r2SCAN with HSE06 band edges gives a missing barium atom in tetragonal Hf₃Ba₄O₁₀ (I4/mmm, no. 139) (site 4e at 0 0 0.3, in the growth that favours it most) (remark: further charges may be stable) a defect formation energy at mid-gap of 0.45 eV. r2SCAN with HSE06 band edges predicts that carbon incorporated on the arsenic sublattice in trigonal Zn₂Cu₂Ca₃As₄ (P3̄m1, no. 164) (site 2d at 1/3 2/3 0.39, in the growth that favours it most) has a defect formation energy at mid-gap of 1.88 eV. r2SCAN+rVV10 with HSE06 band edges predicts that indium incorporated on the cadmium sublattice in monoclinic SnCdSbP (Cc, no. 9) (in the growth that favours it most) has a defect formation energy at mid-gap of 0.17 eV. r2SCAN with HSE06 band edges predicts that a strontium self-interstitial in cubic SnSr₆O₈ (Fm3̄m, no. 225) (in the growth that favours it most) (remark: further charges may be stable) has a defect formation energy at mid-gap of -1.27 eV. r2SCAN+rVV10 with HSE06 band edges gives indium incorporated on the cadmium sublattice in monoclinic CdCu₂GeTeSe₃ (Cm, no. 8) (in the growth that favours it most) (remark: further charges may be stable) a defect formation energy at mid-gap of 0.32 eV. r2SCAN with HSE06 band edges predicts that a missing bismuth atom in monoclinic In₅Bi₃S₁₂ (C2/m, no. 12) (site 4i at 0.45 0 0.29, in the growth that favours it most) (remark: further charges may be stable) has a defect formation energy at mid-gap of 1.02 eV. r2SCAN with HSE06 band edges gives a missing calcium atom in monoclinic Al₂CaSiO₆ (Cc, no. 9) (in the growth that favours it most) a defect formation energy at mid-gap of 0.41 eV. r2SCAN with HSE06 band edges predicts that a missing lanthanum atom in orthorhombic GaLaOS₂ (Pbcm, no. 57) (in the growth that favours it most) (remark: further charges may be stable) has a defect formation energy at mid-gap of 0.33 eV.